Calculated properties

Formula	Space group	Method	Unit cell volume [Å³]	Number of formula units Z	Volume per atom [Å³]
In4BP3Sb2	Cm	PET-OMat-S+D3(BJ) (machine-learned potential)	501.7	2	25.08